DFT results

Within r2SCAN, Zr₂NiAs₂ (zirconium nickel arsenide) (space group P6₃/mmc, no. 194) is found to have a dω_max/dP of 3.3 cm-1/GPa, a Gruneisen parameter of the highest phonon mode of 1.45, a minimum mode Grüneisen parameter for frequencies at or above 50 cm-1 of 1.1 and a volumetric elastic modulus of 144 GPa. Within r2SCAN, CaMn₂As₂ (calcium manganese arsenide) (space group P-3m1, no. 164) is found to have a dω_max/dP of 3.8 cm-1/GPa, a Gruneisen parameter of the highest phonon mode of 0.94, a minimum mode Grüneisen parameter for frequencies at or above 50 cm-1 of 0.9 and a volumetric elastic modulus of 58 GPa. Sr₇Ir₄O₁₉ (strontium iridium oxide) (space group P-1, no. 2) was studied in r2SCAN, where its dω_max/dP equals 6.5 cm-1/GPa, its Gruneisen parameter of the highest phonon mode equals 0.91, its minimum mode Grüneisen parameter for frequencies at or above 50 cm-1 equals 0.37 and its volumetric elastic modulus equals 107 GPa. Within r2SCAN, Ba₂TmCu₃O₆ (barium thulium copper oxide) (space group P4/mmm, no. 123) is found to have a dω_max/dP of 7.0 cm-1/GPa, a Gruneisen parameter of the highest phonon mode of 1.05, a minimum mode Grüneisen parameter for frequencies at or above 50 cm-1 of 0.63 and a volumetric elastic modulus of 96 GPa.